Calculated properties

[r²SCAN+rVV10] TiGaAsO6 [Pc]: volume of the unit cell = 699.8 Å³, number of atoms in the cell = 72